r2SCAN+rVV10 predicts that HgGa2Se2 (space group P-6m2, #187) has a cell volume per atom of 26.3 Å3/atom.
DFT (r2SCAN) gives Sc2Ir4GaSi3 (space group P-4m2, #115) an occupation n_4p per Ga atom of 2.3, a centre of gravity of the occupied Ga 4p states with respect to the Fermi energy of -4.30 eV, an occupation n_3p per Si atom of 2.8 and a centre of gravity of the occupied Si 3p states with respect to the Fermi energy of -4.47 eV.
DFT-PBEsol predicts that the (100) TaZn8 surface (space group I4/mmm, #139) (slab thickness = 16.3 Å) has a density of states within about 0.2 eV of the Fermi energy of 0.365 states/eV per atom.
DFT (r2SCAN) gives Sr3Ga2Si4 (space group C2/m, #12) (remark: metallic, and in good metals electrons carry most of the heat) a bulk modulus divided by modulus of rigidity of 1.45, a longitudinal sound velocity vL of 5.05 km/s, a speed of sound (transverse waves) of 3.02 km/s, a Debye velocity of 3.35 km/s, a Debye temperature TD of 348 K and a minimum lattice thermal conductivity κ_min of 0.75 W/(m·K).